Computed values

When Ca2Al2O5 (space group Fmmm) is calculated with r2SCAN (remark: without LO-TO splitting), the highest phonon wavenumber at q = 0 (without LO–TO splitting) is 826 cm^-1.
When rhombohedral CuPd3Sr2 (space group R-3m) is calculated with r2SCAN, the mean ε2 over 800–2500 nm (interband only, no Drude term) is 25.
When orthorhombic InLaO3 (space group Imma) is calculated with r2SCAN, the Vzz(La) is -16.9 ×10²¹ V/m², the ηQ(La) is 0.69, the modulus of the lanthanum nuclear quadrupole coupling e²Qq/h is 84.4 MHz, the highest NQR transition frequency for La is 17.2 MHz, the Vzz(In) is 3.92 ×10²¹ V/m² and the ηQ(In) is 0.95.
We ran r2SCAN on hexagonal C6La3Mn2 (space group P63/m) and found that its density of electronic states at εF is 0.041 per eV per atom.
When rhombohedral CN2Ra (space group R-3m) is calculated with HSE06, the calculated smallest direct gap is 4.65 eV, the bandgap calculated with spin–orbit coupling (SOC) is 3.45 eV and the calculated SOC-corrected minimum direct gap is 4.65 eV.
We ran sX-LDA on a (010)-oriented orthorhombic Al2B2GaN5 surface (space group Imm2) (14.3 Å thick film) and found that its calculated bandgap is 2.79 eV.
When Ru2HfSi (space group Fm-3m) is calculated with r²SCAN with HSE06 band edges, the Fermi-level limit for hole doping measured upward from the top of the valence band is -1.67 eV and the n-type doping limit below the CBM is 0.25 eV.
We ran r2SCAN on FeRh2Zn (space group Fm-3m) and found that its CIE 1976 lightness is 83, its redness (a*) is 0.00, its CIELAB yellow-blue coordinate b* is -2 and its C*ab is 2.
We ran r²SCAN+SOC on monoclinic Cl4CoF2K2 (space group C2/m) and found that its orbital magnetic moment of cobalt with spins along the b axis is 0.054 Bohr magnetons and its orbital contribution to the Co magnetic moment with spins oriented along [0.18 0 1] is 0.022 Bohr magnetons.
We ran PBEsol on orthorhombic Li3O2PS2 (space group Fmm2) (remark: doubtful) and found that its direction-averaged hole mass mh (harmonic mean) is 1.207 m0.
We ran r²SCAN shifted to the HSE06 gap on NaLi2Ba3H9 (space group P-3m1) and found that its refractive index n (λ → ∞) is 2.02, its electronic contribution to the dielectric constant is 4.10, its refractive index at a wavelength of 589 nm is 2.11, its static electronic birefringence is 0.002, its birefringence at a wavelength of 589 nm is 0.002 and its Abbe value is 16.
When triclinic B4Ni3O10Zn (space group P1) is calculated with r²SCAN+U, the heat of formation is -2.09 eV/atom.